Computed values

- N8O6P6Sr3 (P-3, trigonal), S_N, Wyckoff position 6g (0.03, 0.33, 0.39), in equilibrium with the host's decomposition products: r²SCAN with HSE06 band edges (remark: further charges may be stable) formation energy with Fermi level at valence band top (charge +1) 0.39 eV, formation energy with Fermi level at valence band top (charge 0) 4.14 eV, formation energy with Fermi level at valence band top (charge -1) 7.75 eV, formation energy with Fermi level at valence band top (charge -2) 11.76 eV, formation energy with Fermi level at valence band top (charge -3) 16.82 eV
- ordered In0.25Ga0.75As (P-43m, cubic), V_Ga, defect formation energy minimized over growth conditions: r²SCAN+rVV10 with HSE06 band edges formation energy with Fermi level at valence band top (charge -3) 4.23 eV
- BaRh2Si9 (C2/c, monoclinic), V_Rh, 4e site at (0, 0.57, 0.25), most favorable growth conditions for the defect: r²SCAN with HSE06 band edges (remark: further charges may be stable) formation energy with Fermi level at valence band top (charge +1) 3.12 eV, formation energy with Fermi level at valence band top (charge 0) 2.97 eV, formation energy with Fermi level at valence band top (charge -1) 3.31 eV
- Ac3IS8Si2 (C2/c, monoclinic), I_S, 8f (0.07, 0.15, 0.54), growth conditions giving the lowest defect formation energy: r²SCAN+rVV10 with HSE06 band edges formation energy with Fermi level at valence band top (charge +1) -1.00 eV, formation energy with Fermi level at valence band top (charge 0) 1.68 eV, formation energy with Fermi level at valence band top (charge -1) 4.05 eV
- AgCd2GaSe4 (I-42m, tetragonal), V_Ag, defect formation energy minimized over growth conditions: r²SCAN+rVV10 with HSE06 band edges formation energy with Fermi level at valence band top (charge +1) 1.45 eV, formation energy with Fermi level at valence band top (charge 0) 1.04 eV, formation energy with Fermi level at valence band top (charge -1) 1.10 eV
- As3Ga5Se3 (Pmm2, orthorhombic), V_As, Wyckoff position 2g (0, 0.17, 0.76), chemical potential limit giving the lowest defect formation energy: r²SCAN+rVV10 with HSE06 band edges (remark: further charges may be stable) formation energy with Fermi level at valence band top (charge +1) 2.62 eV, formation energy with Fermi level at valence band top (charge 0) 3.14 eV, formation energy with Fermi level at valence band top (charge -1) 3.58 eV, formation energy with Fermi level at valence band top (charge -2) 4.82 eV, formation energy with Fermi level at valence band top (charge -3) 6.20 eV
- Al2(CN2)3 (R-3c), Ga on Al's site, in equilibrium with the phases into which the crystal would decompose: r²SCAN with HSE06 band edges formation energy with Fermi level at valence band top (charge 0) 0.62 eV, formation energy with Fermi level at valence band top (charge -1) 4.80 eV, formation energy with Fermi level at valence band top (charge -2) 9.51 eV
- La2O2(O2) (C2/m), N on O's site, site 4i at 0.43 0 0.57, in equilibrium with the phases into which the crystal would decompose: r²SCAN with HSE06 band edges formation energy with Fermi level at valence band top (charge +1) 1.42 eV, formation energy with Fermi level at valence band top (charge 0) 3.39 eV, formation energy with Fermi level at valence band top (charge -1) 6.16 eV
- chalcopyrite As2BeGe, Ge_i, defect formation energy minimized over growth conditions: r²SCAN with HSE06 band edges formation energy with Fermi level at valence band top (charge +1) 3.91 eV, formation energy with Fermi level at valence band top (charge 0) 4.29 eV, formation energy with Fermi level at valence band top (charge -1) 5.64 eV
- CaGeMg (Pnma, orthorhombic), Al_Mg, defect formation energy minimized over growth conditions: r²SCAN with HSE06 band edges (remark: further charges may be stable) formation energy with Fermi level at valence band top (charge +1) 0.12 eV, formation energy with Fermi level at valence band top (charge 0) 0.40 eV
- ordered ZnTe0.25Se0.75 (P-43m, cubic), Se_i, defect formation energy minimized over growth conditions: r²SCAN+rVV10 with HSE06 band edges formation energy with Fermi level at valence band top (charge +1) 2.23 eV, formation energy with Fermi level at valence band top (charge 0) 2.38 eV, formation energy with Fermi level at valence band top (charge -1) 4.85 eV
- lithium hexahydridoplatinate(IV) (Fm-3m, cubic), H_i, in equilibrium with the competing phases the host would decompose into: r²SCAN with HSE06 band edges formation energy with Fermi level at valence band top (charge +1) -1.22 eV, formation energy with Fermi level at valence band top (charge 0) 1.36 eV, formation energy with Fermi level at valence band top (charge -1) 5.03 eV